According to r2SCAN shifted to the HSE06 gap, monoclinic sodium thulium bismuth sulfide (Na₃Tm₂BiS₆) (C2/m) (remark: 4f levels left out) has an optical absorption edge at 1 μm⁻¹ (direct transitions only) of 3.94 eV, a calculated optical absorption onset relative to Eg of 0.32 eV, an optical absorption edge at 10 μm⁻¹ (direct transitions only) of 4.04 eV, an absorption coefficient at 589 nm from direct transitions of 0.00 per μm and an ideal PCE at 0.5 μm absorber thickness (direct transitions only) of 0.0 %.
According to r2SCAN+rVV10 shifted to the HSE06 gap, monoclinic C₆H₈NO₃P (P2₁) has an optical absorption edge at 1 μm⁻¹ (direct transitions only) of 5.09 eV, a calculated optical absorption onset relative to Eg of 0.01 eV, an optical absorption edge at 10 μm⁻¹ (direct transitions only) of 5.36 eV, an absorption coefficient at 589 nm from direct transitions of 0.00 per μm and an ideal PCE at 0.5 μm absorber thickness (direct transitions only) of 0.0 %.
According to r2SCAN shifted to the HSE06 gap, rhombohedral indium niobium fluoride (InNbF₆) (R3̄) has an optical absorption edge at 1 μm⁻¹ (direct transitions only) of 3.81 eV, a calculated optical absorption onset relative to Eg of 0.00 eV, an optical absorption edge at 10 μm⁻¹ (direct transitions only) of 3.91 eV, an absorption coefficient at 589 nm from direct transitions of 0.00 per μm and an ideal PCE at 0.5 μm absorber thickness (direct transitions only) of 0.2 %.
According to r2SCAN shifted to the HSE06 gap, trigonal barium gallium tin oxide (Ba₃Ga₂SnO₈) (P3̄m1) has an optical absorption edge at 1 μm⁻¹ (direct transitions only) of 4.09 eV, a calculated optical absorption onset relative to Eg of 0.15 eV, an optical absorption edge at 10 μm⁻¹ (direct transitions only) of 5.15 eV, an absorption coefficient at 589 nm from direct transitions of 0.00 per μm and an ideal PCE at 0.5 μm absorber thickness (direct transitions only) of 0.0 %.
According to r2SCAN+rVV10 shifted to the HSE06 gap, SrAl4Se7 (Pmn21) has an optical absorption edge at 1 μm⁻¹ (direct transitions only) of 3.76 eV, a calculated optical absorption onset relative to Eg of 0.23 eV, an optical absorption edge at 10 μm⁻¹ (direct transitions only) of 4.22 eV, an absorption coefficient at 589 nm from direct transitions of 0.00 per μm and an ideal PCE at 0.5 μm absorber thickness (direct transitions only) of 0.4 %.
According to r2SCAN+rVV10 shifted to the HSE06 gap, monoclinic rubidium strontium zinc sulfide (Rb₂SrZn₂S₄) (C2/m) has an optical absorption edge at 1 μm⁻¹ (direct transitions only) of 3.51 eV, a calculated optical absorption onset relative to Eg of 0.22 eV, an optical absorption edge at 10 μm⁻¹ (direct transitions only) of 4.54 eV, an absorption coefficient at 589 nm from direct transitions of 0.00 per μm and an ideal PCE at 0.5 μm absorber thickness (direct transitions only) of 1.3 %.
According to r2SCAN shifted to the HSE06 gap, trigonal rubidium potassium rhenium fluoride (RbKReF₆) (P3̄1c) has an optical absorption edge at 1 μm⁻¹ (direct transitions only) of 5.95 eV, a calculated optical absorption onset relative to Eg of 1.83 eV, an optical absorption edge at 10 μm⁻¹ (direct transitions only) of 7.73 eV, an absorption coefficient at 589 nm from direct transitions of 0.00 per μm and an ideal PCE at 0.5 μm absorber thickness (direct transitions only) of 0.0 %.
At the r2SCAN+rVV10 shifted to the HSE06 gap level, Rb5KI6 (C2/m) shows an optical absorption edge at 1 μm⁻¹ (direct transitions only) of 4.95 eV, a calculated optical absorption onset relative to Eg of 0.02 eV, an optical absorption edge at 10 μm⁻¹ (direct transitions only) of 5.79 eV, an absorption coefficient at 589 nm from direct transitions of 0.00 per μm and an ideal PCE at 0.5 μm absorber thickness (direct transitions only) of 0.0 %.
According to r2SCAN shifted to the HSE06 gap, triclinic N2 O1 Zr2 (P1) has an optical absorption edge at 1 μm⁻¹ (direct transitions only) of 3.41 eV, a calculated optical absorption onset relative to Eg of 0.65 eV, an optical absorption edge at 10 μm⁻¹ (direct transitions only) of 3.82 eV, an absorption coefficient at 589 nm from direct transitions of 0.00 per μm and an ideal PCE at 0.5 μm absorber thickness (direct transitions only) of 2.6 %.
According to r2SCAN shifted to the HSE06 gap, KF3 (P212121) has an optical absorption edge at 1 μm⁻¹ (direct transitions only) of 4.36 eV, a calculated optical absorption onset relative to Eg of 0.01 eV, an optical absorption edge at 10 μm⁻¹ (direct transitions only) of 4.42 eV, an absorption coefficient at 589 nm from direct transitions of 0.00 per μm and an ideal PCE at 0.5 μm absorber thickness (direct transitions only) of 0.0 %.
According to r2SCAN shifted to the HSE06 gap+SOC, rhombohedral lithium thallium niobium oxide (Li₆TlNbO₆) (R3̄m) has an optical absorption edge at 1 μm⁻¹ (direct transitions only) of 4.46 eV, a calculated optical absorption onset relative to Eg of 0.15 eV, an optical absorption edge at 10 μm⁻¹ (direct transitions only) of 4.61 eV, an absorption coefficient at 589 nm from direct transitions of 0.00 per μm and an ideal PCE at 0.5 μm absorber thickness (direct transitions only) of 0.0 %.
At the r2SCAN shifted to the HSE06 gap level, monoclinic B1 Ga3 N4 (Cm) shows an optical absorption edge at 1 μm⁻¹ (direct transitions only) of 3.72 eV, a calculated optical absorption onset relative to Eg of 0.08 eV, an optical absorption edge at 10 μm⁻¹ (direct transitions only) of 4.79 eV, an absorption coefficient at 589 nm from direct transitions of 0.00 per μm and an ideal PCE at 0.5 μm absorber thickness (direct transitions only) of 0.5 %.
At the r2SCAN+rVV10 shifted to the HSE06 gap level, Ag2NpBr5 (P1) shows an optical absorption edge at 1 μm⁻¹ (direct transitions only) of 3.17 eV, a calculated optical absorption onset relative to Eg of 0.13 eV, an optical absorption edge at 10 μm⁻¹ (direct transitions only) of 4.08 eV, an absorption coefficient at 589 nm from direct transitions of 0.00 per μm and an ideal PCE at 0.5 μm absorber thickness (direct transitions only) of 2.3 %.
According to r2SCAN+rVV10 shifted to the HSE06 gap, KLu(C2O4)2·4H2O (I41/a) has an optical absorption edge at 1 μm⁻¹ (direct transitions only) of 5.75 eV, a calculated optical absorption onset relative to Eg of 0.46 eV, an optical absorption edge at 10 μm⁻¹ (direct transitions only) of 6.45 eV, an absorption coefficient at 589 nm from direct transitions of 0.00 per μm and an ideal PCE at 0.5 μm absorber thickness (direct transitions only) of 0.0 %.
At the r2SCAN+rVV10 shifted to the HSE06 gap level, triclinic (C₄H₈O₂S₂)(C₄H₆O₄) (P1̄) shows an optical absorption edge at 1 μm⁻¹ (direct transitions only) of 6.14 eV, a calculated optical absorption onset relative to Eg of 0.10 eV, an optical absorption edge at 10 μm⁻¹ (direct transitions only) of 6.96 eV, an absorption coefficient at 589 nm from direct transitions of 0.00 per μm and an ideal PCE at 0.5 μm absorber thickness (direct transitions only) of 0.0 %.
According to r2SCAN shifted to the HSE06 gap, Na2BeGeS4 (I-4) has an optical absorption edge at 1 μm⁻¹ (direct transitions only) of 4.18 eV, a calculated optical absorption onset relative to Eg of 0.15 eV, an optical absorption edge at 10 μm⁻¹ (direct transitions only) of 4.43 eV, an absorption coefficient at 589 nm from direct transitions of 0.00 per μm and an ideal PCE at 0.5 μm absorber thickness (direct transitions only) of 0.0 %.
According to r2SCAN+U shifted to the HSE06 gap, trigonal manganese indium protactinium oxide (MnInPaO₆) (P312) has an optical absorption edge at 1 μm⁻¹ (direct transitions only) of 3.64 eV, a calculated optical absorption onset relative to Eg of 0.12 eV, an optical absorption edge at 10 μm⁻¹ (direct transitions only) of 3.90 eV, an absorption coefficient at 589 nm from direct transitions of 0.00 per μm and an ideal PCE at 0.5 μm absorber thickness (direct transitions only) of 0.7 %.
At the r2SCAN shifted to the HSE06 gap level, triclinic H1 I1 O6 Pb2 (P1) shows an optical absorption edge at 1 μm⁻¹ (direct transitions only) of 4.41 eV, a calculated optical absorption onset relative to Eg of 0.34 eV, an optical absorption edge at 10 μm⁻¹ (direct transitions only) of 4.75 eV, an absorption coefficient at 589 nm from direct transitions of 0.00 per μm and an ideal PCE at 0.5 μm absorber thickness (direct transitions only) of 0.0 %.
According to r2SCAN+rVV10 shifted to the HSE06 gap, C20H20N10NiO2S4 (P-1) has an optical absorption edge at 1 μm⁻¹ (direct transitions only) of 3.17 eV, a calculated optical absorption onset relative to Eg of 0.17 eV, an optical absorption edge at 10 μm⁻¹ (direct transitions only) of 3.31 eV, an absorption coefficient at 589 nm from direct transitions of 0.00 per μm and an ideal PCE at 0.5 μm absorber thickness (direct transitions only) of 2.0 %.
At the r2SCAN+rVV10 shifted to the HSE06 gap level, tetragonal lithium beryllium iodide (Li₂BeI₄) (I4̄2m) shows an optical absorption edge at 1 μm⁻¹ (direct transitions only) of 5.67 eV, a calculated optical absorption onset relative to Eg of 0.37 eV, an optical absorption edge at 10 μm⁻¹ (direct transitions only) of 6.07 eV, an absorption coefficient at 589 nm from direct transitions of 0.00 per μm and an ideal PCE at 0.5 μm absorber thickness (direct transitions only) of 0.0 %.
At the r2SCAN+rVV10 shifted to the HSE06 gap level, RbMo2O2F9 (P2/c) shows an optical absorption edge at 1 μm⁻¹ (direct transitions only) of 5.53 eV, a calculated optical absorption onset relative to Eg of 0.07 eV, an optical absorption edge at 10 μm⁻¹ (direct transitions only) of 6.32 eV, an absorption coefficient at 589 nm from direct transitions of 0.00 per μm and an ideal PCE at 0.5 μm absorber thickness (direct transitions only) of 0.0 %.
At the r2SCAN+rVV10 shifted to the HSE06 gap level, K8I3Br4Cl (R-3m) shows an optical absorption edge at 1 μm⁻¹ (direct transitions only) of 5.15 eV, a calculated optical absorption onset relative to Eg of 0.07 eV, an optical absorption edge at 10 μm⁻¹ (direct transitions only) of 6.27 eV, an absorption coefficient at 589 nm from direct transitions of 0.00 per μm and an ideal PCE at 0.5 μm absorber thickness (direct transitions only) of 0.0 %.
At the r2SCAN+rVV10 shifted to the HSE06 gap level, triclinic C₁₄H₁₇NO (P1̄) shows an optical absorption edge at 1 μm⁻¹ (direct transitions only) of 3.98 eV, a calculated optical absorption onset relative to Eg of 0.02 eV, an optical absorption edge at 10 μm⁻¹ (direct transitions only) of 4.06 eV, an absorption coefficient at 589 nm from direct transitions of 0.00 per μm and an ideal PCE at 0.5 μm absorber thickness (direct transitions only) of 0.0 %.
According to r2SCAN shifted to the HSE06 gap, triclinic B2 Mg2 O5 (P1̄) has an optical absorption edge at 1 μm⁻¹ (direct transitions only) of 7.46 eV, a calculated optical absorption onset relative to Eg of 0.28 eV, an optical absorption edge at 10 μm⁻¹ (direct transitions only) of 8.80 eV, an absorption coefficient at 589 nm from direct transitions of 0.00 per μm and an ideal PCE at 0.5 μm absorber thickness (direct transitions only) of 0.0 %.